Simulation summary

| formula | symmetry | method | result |
|---|---|---|---|
| YRhIrGa2 | I-4m2 | r2SCAN | imaginary part of the dielectric constant due to interband transitions at 3 eV 9.2; imaginary part of the dielectric constant due to interband transitions at 5 eV 8.1 |
| HfRhIr | P63/mmc | r2SCAN | imaginary part of the dielectric constant due to interband transitions at 0.5 eV 40; imaginary part of the dielectric constant due to interband transitions at 0.75 eV 35; imaginary part of the dielectric constant due to interband transitions at 1 eV 20; imaginary part of the dielectric constant due to interband transitions at 1.25 eV 16; imaginary part of the dielectric constant due to interband transitions at 1.5 eV 17; imaginary part of the dielectric constant due to interband transitions at 2 eV 21 |